Calculated properties

Crystal & Symmetry & Method & Result \\
\hline
1T-TiTe2 & P-3m1 & r2SCAN+D3(BJ) & cell volume 80.94 Å³; number of formula units Z 1; volume per atom 26.98 Å³ \\
orthorhombic ScTaGe4 & F222 & GGA-PBE & cell volume (Z = 4) 412.2 Å³ \\
hexagonal palladium monotelluride & - & rev-vdW-DF2 & cell volume (4 atoms) 89.30 Å³ \\
WMo3Se2Te6 & P3m1 & rev-vdW-DF2 & cell volume (12 atoms) 288.8 Å³; volume per atom 24.07 Å³ \\